Calculated properties

With r²SCAN, we obtain for HfZrCN (space group R3m) a L* of 58, a redness (a*) of 24, a CIELAB yellow-blue coordinate b* of 11 and a chroma (C*ab) of 26.

Calculations on Ba₄Cu₃Ag (space group Pmm2, No. 25) with r²SCAN yield a L* of 78, a redness (a*) of 2, a CIELAB yellow-blue coordinate b* of 12 and a chroma (C*ab) of 12.